| compound | symmetry | method | result |
|---|---|---|---|
| rhombohedral In3AlSb4 | R-3m, no. 166 | PBEsol | unit-cell volume (hexagonal axes) 634.0 Å³; number of formula units Z 3; volume per atom 26.41 Å³ |
| orthorhombic Ga2AlBAs4 | Pmm2, no. 25 | rVV10 | unit cell volume (8 atoms) 200.4 Å³ |
| monoclinic Nb2FeRuSb2 | Pm, no. 6 | r2SCAN | unit cell volume 442.6 Å³; number of atoms in the cell 24 |
| monoclinic lithium orthoniobate | C2/m, no. 12 | r²SCAN+rVV10 | cell volume 339.2 Å³; number of atoms in the cell 32 |